Task: estimate the r2SCAN+U result for ZnMnSn2O6 (space group R3).
Answer: isochoric heat capacity (50 K) 29 J/(mol K), isochoric heat capacity (100 K) 80 J/(mol K), isochoric heat capacity (200 K) 155 J/(mol K), isochoric heat capacity (298 K) 195 J/(mol K), isochoric heat capacity (600 K) 233 J/(mol K) and isochoric heat capacity (1000 K) 243 J/(mol K)

Q: What does r2SCAN+rVV10 give for triclinic AuSb2F12 (space group P-1)?
A: The vibrational entropy (50 K) is 56 J/(mol K), the vibrational entropy (100 K) is 140 J/(mol K), the vibrational entropy (200 K) is 286 J/(mol K), the vibrational entropy (298 K) is 399 J/(mol K), the vibrational entropy (600 K) is 632 J/(mol K) and the vibrational entropy (1000 K) is 816 J/(mol K).